First-principles data

CaLaPdSn2 (C2/m); r²SCAN; interband ε2 (3 eV): 10; interband ε2 (5 eV): 6.9
Co3Pt12Cu (P4/mmm); r²SCAN; plasma frequency: 5.28 eV; rms Fermi velocity: 4.35 ×10⁵ m/s; resistivity times mean free path: 8.69 ×10⁻¹⁶ Ω m²; lowest plasma frequency: 5.19 eV; highest plasma frequency: 5.33 eV; resistivity times mean free path along best axis: 8.47 ×10⁻¹⁶ Ω m²
CdZnSi2P4 (I-4); r²SCAN+SOC; undoped carriers of each sign (900 K): 2.6e+15 per cm³
CaO4Ti2 (No. 63), Ba_Ca center, 1 out of 6; r²SCAN; lattice constant a: 3.115 Å; lattice constant b: 9.737 Å; lattice constant c: 10.11 Å; mean distance from the doped site to its 6 nearest neighbours: 2.532 Å; change in volume per atom: 2.511 %
Ca2Pd3Si (No. 166), +2% equibiaxial strain in (11-20), other strain components zero; PET-OMat-S (machine-learned potential); lowest optical phonon at the zone centre (negative if imaginary): 78.28 cm⁻¹
F7MnY (No. 14); r²SCAN+U (remark: without LO-TO splitting); highest zone-center phonon frequency: 722 cm⁻¹
Cl8Cu2NaU (No. 2); r²SCAN+U; net magnetic moment: 0.00 μB per atom
Co5Rh (No. 12); r²SCAN; log moment slope with log volume: 0.45; hydrostatic bulk modulus: 207 GPa
wurtzite gallium nitride (No. 186), Cd_Ga–Va_N complex; HSE; binding energy (positive if they attract) (Cd_Ga(0) + v_N(+2) → Cd_Ga–v_N(+2)): 2.16 eV; binding energy (positive if they attract) (Cd_Ga(-1) + v_N(+1) → Cd_Ga–v_N(0)): 1.77 eV
C2GaNb4 (No. 194), (0001) surface; r²SCAN; surface energy: 2.49 J/m²
ZrAuCuIn (F-43m); WC (remark: doubtful); mean Fermi velocity: 6.250 10⁵ m/s
alpha-quartz silica, S_O–Zr_Si complex; HSE; transition level above valence band (+1/0): 2.22 eV; transition level below conduction band (+1/0): 5.57 eV; transition level above valence band (0/-1): 7.06 eV; transition level below conduction band (0/-1): 0.73 eV
CuGe4La2Rh3 (No. 115); r²SCAN; electrons per atom (filled shells, Cu 3d): 9.7; band centre from the Fermi level (filled shells, Cu 3d): -3.32 eV; electrons per atom (filled shells, Ge 4s): 1.4; band centre from the Fermi level (filled shells, Ge 4s): -8.99 eV; electrons per atom (filled shells, Ge 4p): 2.8; band centre from the Fermi level (filled shells, Ge 4p): -3.22 eV
HfN5Zr5 (No. 12), C_i center; r²SCAN; binding energy of one added C atom: 2.17 eV; volume that one added C atom takes up: 1.8 Å³; change of the cell's net moment with one C atom added: 0.00 μB
amorphous SrTiO3, interstitial N, mean over sites; HSE (remark: this method failed its lab check; a learned potential made the glass); transition level above valence band (+1/0): 2.42 eV; transition level below conduction band (+1/0): 2.38 eV; transition level above valence band (0/-1): 2.78 eV; transition level below conduction band (0/-1): 2.02 eV; transition level above valence band (-1/-2): 3.75 eV; transition level below conduction band (-1/-2): 1.05 eV
B2NiTa (No. 62), (001) surface, B termination above Ta; r²SCAN; work function: 4.86 eV